Compound  Symmetry  Method  Result
trigonal Ca2TiNbSe6  P-3m1, trigonal  DFT-LDA  unit cell volume 227.9 Å³; number of formula units Z 1
hexagonal MgPd3Au3  P6_3/m, hexagonal  PET-OMat-S (machine-learned potential)  unit cell volume 233.7 Å³; number of formula units Z 2
layered LiRhO2  -  LAK  unit-cell volume (hexagonal axes, Z = 3) 117.5 Å³; volume per atom 9.788 Å³
CaLaAg2Pb2  P-3m1  GGA-PBEsol  unit cell volume (6 atoms) 153.2 Å³; volume per atom 25.53 Å³
hexagonal SrScCu10  P6/mmm, hexagonal  RPBE  unit cell volume (Z = 1) 190.2 Å³
orthorhombic TiV2NbS8  Cmm2, orthorhombic  GGA-PBEsol  unit cell volume (24 atoms) 435.3 Å³
trigonal Mg3Au  P-3c1, trigonal  PET-OMat-S (machine-learned potential)  cell volume V 488.1 Å³; number of atoms in the cell 24
monoclinic C4H4N8  P2_1/c, monoclinic  PET-MAD-S 1.6+D3(BJ) (machine-learned potential)  conventional cell volume 322.2 Å³; number of atoms in the cell 32
MnP-type WP  -  r²SCAN  cell volume 116.4 Å³; number of atoms in the cell 8
Ra6HgAs2  C2/m  r²SCAN+D4  volume of the unit cell (Z = 2) 1018 Å³; volume per atom 56.55 Å³
In2GaAl3Se3S3  P31m  r²SCAN+D3(BJ)  conventional cell volume 296.1 Å³; number of formula units Z 1; volume per atom 24.67 Å³
FeSi-type ReSi  -  GGA-PBE  volume of the unit cell 110.4 Å³; number of atoms in the cell 8
Pt5Tl  Cmmm  r²SCAN  volume of the conventional unit cell 195.2 Å³; number of atoms in the cell 12; volume per atom 16.26 Å³
monoclinic In3Al2PAs4  Cm, monoclinic  PET-OMat-S (machine-learned potential)  unit cell volume (20 atoms) 526.5 Å³; volume per atom 26.32 Å³
cubic HfW3N4  Pm-3m, cubic  r²SCAN  cell volume V 84.00 Å³; number of formula units Z 1
rhombohedral NaLiF2  R-3m, rhombohedral  r²SCAN  volume of the conventional unit cell (hexagonal axes) 119.9 Å³; number of atoms in the cell 12